Calculated properties

According to SevenNet-l3i5 (machine-learned potential), FeCoPdAu in No. 47 has a unit cell volume (Z = 1) of 56.97 Å³.
According to r2SCAN+U+rVV10, MnO2 in I4/m has a unit cell volume of 267.8 Å³, a number of atoms in the cell of 24 and a volume per atom of 11.16 Å³.
At the PET-OMat-S (machine-learned potential) level, PtPd3Ni2Si3 in Amm2 shows a unit cell volume of 242.0 Å³, a number of formula units Z of 2 and a volume per atom of 13.45 Å³.
According to r2SCAN meta-GGA, CuAl2-type FeGe$_2$ has a unit cell volume of 171.8 Å³ and a number of formula units Z of 4.
At the PET-OMat-S (machine-learned potential) level, InGaAlSb$_3$ in No. 156 shows a unit cell volume of 193.4 Å³ and a number of formula units Z of 1.
According to rVV10, TaNiTe$_2$ in No. 53 has a unit cell volume (Z = 4) of 375.4 Å³.
According to SevenNet-0 (machine-learned potential), CsLuScF$_7$ in No. 38 has a unit cell volume of 325.1 Å³ and a number of formula units Z of 2.
At the PET-OMAD-S (machine-learned potential) level, BaPb2As2 in P-3m1 shows a unit cell volume (5 atoms) of 158.2 Å³.
According to HSE06 hybrid DFT, RbTlIn2I4 in P2/m has a unit cell volume (8 atoms) of 367.6 Å³.
At the r2SCAN+SOC level, LaScZn$_4$ in No. 191 shows a unit cell volume (Z = 1) of 120.9 Å³.
According to r2SCAN meta-GGA, gamma-Fe (remark: not the ground state; doubtful) has a unit cell volume of 48.38 Å³, a number of atoms in the cell of 4 and a volume per atom of 12.09 Å³.
According to r2SCAN+rVV10, Cs$_2$(NO$_3$)Br in No. 62 has a unit cell volume (Z = 4) of 686.8 Å³.
According to r2SCAN meta-GGA, Cd3BiCl3 in Pm (remark: doubtful: the cells may differ in a second way, such as a distortion that only some of them made, so their differences needn't come from the stated change) has a unit cell volume (Z = 1) of 228.1 Å³.
According to MACE-MPA-0 (machine-learned potential), AuSnSb in No. 216 has a unit cell volume of 323.5 Å³ and a number of atoms in the cell of 12.
According to r2SCAN meta-GGA, Mg$_3$Ga$_2$O$_6$ in No. 160 has a unit cell volume (hexagonal axes, Z = 3) of 364.2 Å³.
According to DFT (PBE), ZnTe in F-43m has a unit cell volume of 236.0 Å³, a number of formula units Z of 4 and a volume per atom of 29.50 Å³.
According to r2SCAN meta-GGA, Pt$_4$Mg$_3$Al in No. 139 has a unit cell volume (16 atoms) of 241.9 Å³.
At the r2SCAN meta-GGA level, Cu4Ag2GaSn in Amm2 shows a unit cell volume of 236.5 Å³ and a number of atoms in the cell of 16.
According to DFT (PBEsol), Zn$_2$OCl$_2$ in No. 70 has a unit cell volume of 665.8 Å³, a number of formula units Z of 8 and a volume per atom of 16.64 Å³.
According to r2SCAN meta-GGA, CsMgBi in No. 129 has a unit cell volume (6 atoms) of 232.1 Å³.
At the MS2 level, Heusler ZrCu$_2$Al in No. 225 shows a unit cell volume of 235.6 Å³ and a number of formula units Z of 4.
According to PET-OMat-S (machine-learned potential), Hf$_3$TiSi$_2$Ge$_2$ in No. 69 has a unit cell volume of 567.5 Å³, a number of atoms in the cell of 32 and a volume per atom of 17.73 Å³.
According to r2SCAN meta-GGA, Cr$_3$CoNi$_{12}$ in No. 123 has a unit cell volume of 174.9 Å³ and a number of atoms in the cell of 16.
At the DFT (PBE) level, YPbPS in No. 123 shows a unit cell volume (4 atoms) of 98.36 Å³.